{"compound": "ordered ZnTe0.25Se0.75", "space_group": "P-43m, no. 215", "system": "F incorporated on the Te sublattice (F_Te)", "method": "r²SCAN+rVV10 with HSE06 band edges", "luminescence band width at 300 K for capture of a hole by the defect with charge -1 [eV]": 0.41}
{"compound": "4H-SiC", "space_group": "P6_3mc, no. 186", "system": "Sc incorporated on the C sublattice (Sc_C), 2b position, fractional coordinates 1/3, 2/3, 0.44", "method": "DD-RSH-CAM", "remark": "further charges may be stable", "luminescence band width at 300 K for capture of a hole by the defect with charge -1 [eV]": 0.40}
{"compound": "BaGeSiS4", "space_group": "P2_1/m, no. 11", "system": "Pm incorporated on the Ge sublattice (Pm_Ge)", "method": "r²SCAN+rVV10 with HSE06 band edges", "luminescence band width at 300 K for capture of a hole by the defect with charge 0 [eV]": 0.52}
{"compound": "rutile (TiO2)", "system": "F incorporated on the O sublattice (F_O)", "method": "r²SCAN with HSE06 band edges", "remark": "further charges may be stable", "luminescence band width at 300 K for capture of a hole by the defect with charge 0 [eV]": 0.59}
{"compound": "Sr2CoTaO6", "space_group": "Fm-3m", "system": "O vacancy", "method": "r²SCAN with HSE06 band edges", "remark": "further charges may be stable", "spectral width of the emission at T = 300 K (e⁻ capture, initial q = +2) [eV]": 0.54}
{"compound": "YAP (YAlO3)", "system": "missing O atom (v_O), 4c (0.48, 0.25, 0.58)", "method": "r²SCAN with HSE06 band edges", "remark": "further charges may be stable", "spectral width of the emission at T = 300 K (e⁻ capture, initial q = +2) [eV]": 0.71}
{"compound": "Ca3WO6", "space_group": "R-3, no. 148", "system": "La incorporated on the Ca sublattice (La_Ca)", "method": "r²SCAN with HSE06 band edges", "remark": "further charges may be stable", "luminescence band width at 300 K for capture of a hole by the defect with charge 0 [eV]": 0.67}
{"compound": "Zn4SeS3", "space_group": "R3m", "system": "S on Zn's site, site 3a at 0 0 0.5", "method": "r²SCAN with HSE06 band edges", "remark": "further charges may be stable", "luminescence band width at 300 K for capture of a hole by the defect with charge -1 [eV]": 0.52}
{"compound": "Be2SnGeP4", "space_group": "I-4, no. 82", "system": "missing Ge atom (v_Ge)", "method": "r²SCAN with HSE06 band edges", "remark": "further charges may be stable", "spectral width of the emission at T = 300 K (e⁻ capture, initial q = +1) [eV]": 0.30}
{"compound": "V2O3(SeO3)2", "space_group": "P2_1/c, no. 14", "system": "C incorporated on the O sublattice (C_O), reduced coordinates (0.06, 0.54, 0.84), position 4e", "method": "r²SCAN+rVV10 with HSE06 band edges", "remark": "further charges may be stable", "luminescence band width at 300 K for capture of a hole by the defect with charge +1 [eV]": 0.58}
{"compound": "CaGaO(BO3)", "space_group": "Ccc2, no. 37", "system": "Mg incorporated on the Ga sublattice (Mg_Ga)", "method": "r²SCAN with HSE06 band edges", "remark": "further charges may be stable", "spectral width of the emission at T = 300 K (e⁻ capture, initial q = 0) [eV]": 0.72}
{"compound": "ZnSe2O5", "space_group": "Pbcn, no. 60", "system": "missing O atom (v_O), Wyckoff position 8d at (0.2, 0.21, 0.16)", "method": "r²SCAN with HSE06 band edges", "remark": "further charges may be stable", "spectral width of the emission at T = 300 K (e⁻ capture, initial q = +1) [eV]": 0.57}
{"compound": "matlockite-type BiOCl", "system": "Se incorporated on the Cl sublattice (Se_Cl)", "method": "r²SCAN+rVV10 with HSE06 band edges", "spectral width of the emission at T = 300 K (e⁻ capture, initial q = 0) [eV]": 0.46}
{"compound": "2H-MoS2", "space_group": "P63/mmc", "system": "interstitial N", "method": "r²SCAN+rVV10 with HSE06 band edges", "spectral width of the emission at T = 300 K (e⁻ capture, initial q = 0) [eV]": 0.18}
{"compound": "BaZr(BO3)2", "space_group": "R-3", "system": "Er on Ba's site", "method": "r²SCAN with HSE06 band edges", "luminescence band width at 300 K for capture of a hole by the defect with charge 0 [eV]": 0.80}
{"compound": "ordered Mg0.5Zn0.5O", "space_group": "Pmc2_1, no. 26", "system": "Li incorporated on the Zn sublattice (Li_Zn)", "method": "DD-RSH-CAM", "remark": "further charges may be stable", "spectral width of the emission at T = 300 K (e⁻ capture, initial q = 0) [eV]": 0.74}